Computed values

At the AM05 level, HgCu$_{2}$SiTeS$_{3}$ (space group Cm) (remark: doubtful: it includes the strain energy of another functional's geometry) shows a mixing enthalpy with respect to I-42m Cu$_{2}$HgSiTe$_{4}$ and I-42m Cu$_{2}$HgSiS$_{4}$ of 32.13 meV/atom.